{"compound": "rhombohedral GaSbTe3", "space_group": "R3m", "method": "vdW-DF-C09", "unit cell volume (hexagonal axes, 15 atoms) [Å³]": 436.7}
{"compound": "B2 HfPt", "space_group": "Pm-3m", "method": "rSCAN", "unit cell volume (2 atoms) [Å³]": 36.20}
{"compound": "orthorhombic KScZr2O6 (potassium scandium zirconium oxide)", "space_group": "Amm2", "method": "MACE-MPA-0 (machine-learned potential)", "unit cell volume (Z = 2) [Å³]": 295.2}
{"compound": "orthorhombic ordered In0.25Ga0.5Al0.25", "space_group": "Pmmm", "method": "SevenNet-l3i5 (machine-learned potential)", "remark": "doubtful: it relaxed to a cell whose proportions differ from the given one's by over 8%", "unit cell volume [Å³]": 82.69, "number of atoms in the cell": 4}
{"compound": "trigonal ZnBe3Te4 (zinc beryllium telluride)", "space_group": "P3m1", "method": "r2SCAN+rVV10", "unit cell volume (Z = 2) [Å³]": 381.3, "volume per atom [Å³]": 23.83}
{"compound": "monoclinic ZrV5 intermetallic", "space_group": "P2/m", "method": "PET-OMat-S (machine-learned potential)", "unit cell volume (Z = 1) [Å³]": 90.16, "volume per atom [Å³]": 15.03}
{"compound": "B2 ScAl", "space_group": "Pm-3m", "method": "r2SCAN", "unit cell volume (Z = 1) [Å³]": 38.34, "volume per atom [Å³]": 19.17}
{"compound": "monoclinic Mg2CdSe3 (magnesium cadmium selenide)", "space_group": "Cc", "method": "PBE0", "unit cell volume [Å³]": 651.6, "number of atoms in the cell": 24, "volume per atom [Å³]": 27.15}
{"compound": "orthorhombic Ga2AlAs2Sb", "space_group": "Imm2", "method": "PET-MAD-S 1.6 (machine-learned potential)", "unit cell volume [Å³]": 298.4, "number of formula units Z": 2}
{"compound": "Pt2HgBi", "space_group": "P-6m2", "method": "r2SCAN", "unit cell volume (Z = 1) [Å³]": 86.24, "volume per atom [Å³]": 21.56}
{"compound": "Ir6CdAl5", "space_group": "Cmmm", "method": "r2SCAN", "unit cell volume [Å³]": 335.4, "number of formula units Z": 2}
{"compound": "LuAsSb", "space_group": "P4/nmm", "method": "PBEsol", "unit cell volume (Z = 2) [Å³]": 138.5, "volume per atom [Å³]": 23.09}